DFT results

1. Nb3V3Rh2 [Pmm2]: r2SCAN E_f -0.27 eV atom⁻¹
2. BaCaSi2 [Pmc2_1]: r2SCAN average Bader volume of Ba 29.4 Å3, average Bader volume of Ca 16.8 Å3, average Bader volume of Si 33.0 Å3
3. Ba3FeUSe6 [R-3c]: r2SCAN+rVV10 modulus of rigidity 28.5 GPa, Young modulus 72.0 GPa, lateral contraction ratio ν 0.26, density ρ 6.23 g/cm³, bulk modulus under hydrostatic loading 50.1 GPa, universal anisotropy 0.13
4. Y2CrAlC [P4/mmm]: r2SCAN optical dielectric constant (real part, 633 nm) 7.3, imaginary part of the dielectric function at 633 nm 20